When a lanthanum vacancy in amorphous La2Si2O7 (mean over sites, Fermi level at the valence band's top, against double hcp La) is calculated with r²SCAN (remark: the same calculation in HSE06 failed its lab check; a learned potential made the glass), the formation energy (charge -1) is 12.18 eV, the formation energy (charge -2) is 13.81 eV and the formation energy (charge -3) is 14.72 eV.

We ran r²SCAN+rVV10 on amorphous Ti–Nb–Hf–O (19.2 at.% Ti, 8.3 at.% Nb, 4.5 at.% Hf and 68.1 at.% O) (remark: a learned potential made the glass; this method failed its lab check; its conductivities tend to be low) and found that its Allen-Feldman thermal conductivity at 300 K is 0.979 W/(m K) and its thermal diffusivity at 300 K is 0.390 mm²/s.

When Zn4Ni5Co (#123) is calculated with r²SCAN, the colour CIELAB (L*) is 83, the colour CIELAB (a*) is -1, the colour CIELAB (b*) is 9 and the colour CIELAB (C*) is 9.

When a (100)-oriented surface of Al4Au8Y (#139) is calculated with r²SCAN, the surface energy is 0.98 J/m².

When PtAu2Sn2Ge2 (C2/m) is calculated with r²SCAN, the elastic constant (C11) is 146 GPa, the elastic constant (C12) is 60.4 GPa, the elastic constant (C13) is 65.3 GPa, the elastic constant (C22) is 135 GPa, the elastic constant (C23) is 84.8 GPa and the elastic constant (C33) is 141 GPa.

We ran PET-OMAD-S (machine-learned potential) on Hg3STe2 (Imm2) (on the lattice of Cd3STe2) (remark: without LO-TO splitting) and found that its highest zone-center phonon is 251 cm⁻¹.

When C14H12F2N4O4 (#9) is calculated with r²SCAN+rVV10 shifted to the HSE06 gap, the onset of direct absorption at 1 per μm is 4.47 eV, the calculated onset above band gap is 0.00 eV, the onset of direct absorption at 10 per μm is 4.65 eV, the direct absorption at 589 nm is 0.00 per μm and the efficiency of an ideal solar cell 0.5 μm thick by direct absorption is 0.0 %.

We ran r²SCAN on PbPdNpO6 (P-31c) and found that its magnetic moment is 0.00 μB per atom.